DFT results

Q: What does r2SCAN meta-GGA give for tetragonal Ba-Mg-Pt-Ga compound BaMg$_{2}$PtGa (P4/mmm)?
A: The volume magnetization μ$_{0M}$ is 0.080 T and the spin polarization at E$_{F}$ is -15 %.

Q: What does HSE06 hybrid DFT give for tetragonal GeRuO$_{4}$ (I4$_{1}$md)?
A: The mean altermagnetic spin-splitting energy calculated with the HSE06 hybrid functional is 0.112 eV.

Q: What does r2SCAN meta-GGA give for monoclinic W-Pd-Pt compound WPd$_{2}$Pt$_{2}$ (C2/m)?
A: The elastic constant C$_{44}$ is 132 GPa, the elastic constant C$_{55}$ is 93.2 GPa, the elastic constant C$_{66}$ is 146 GPa, the elastic constant C$_{15}$ is 33.7 GPa, the elastic constant C$_{25}$ is -4.0 GPa and the elastic constant C$_{35}$ is -32.3 GPa.

Q: What does r2SCAN+rVV10 give for monoclinic rubidium scandium hafnium telluride Rb$_{2}$Sc$_{2}$HfTe$_{6}$ (C2/m)?
A: The distance between the nearest hafnium and tellurium atoms is 2.89 Å, the distance between the nearest scandium and tellurium atoms is 2.93 Å and the distance between the nearest rubidium and tellurium atoms is 3.59 Å.

Task: estimate the r2SCAN meta-GGA result for tetragonal Mg-Ag compound Mg$_{3}$Ag$_{2}$ (I4/mmm).
Answer: bulk modulus 61 GPa

Task: estimate the r2SCAN with HSE06 band edges result for interstitial Ta in ScTaO4 (Pnc2).
Answer: unpaired electron count at charge -1 0.00

Q: What does r2SCAN+rVV10 give for La4SbPSe2 (P2/m)?
A: The Drude plasma frequency is 3.57 eV, the RMS Fermi velocity is 5.90 ×10⁵ m/s, the ρ$_{0}$ × λ is 23.8 ×10⁻¹⁶ Ω m², the lowest free-carrier plasma energy is 3.49 eV, the max. plasma freq. is 3.74 eV and the electrical resistivity times electron mean free path (ρ·λ) for transport along the best axis is 22.1 ×10⁻¹⁶ Ω m².

Task: estimate the r2SCAN meta-GGA result for triclinic LiAl(PO$_{4}$)(OH) (P$\bar{1}$).
Answer: ratio of bulk modulus to shear modulus 1.41, compressional wave velocity 8.64 km/s, sound velocity v$_{T}$ (shear mode) 5.22 km/s, mean sound velocity v$_{m}$ 5.77 km/s, Θ$_{D}$ 828 K and κ$_{min}$ 2.5 W/mK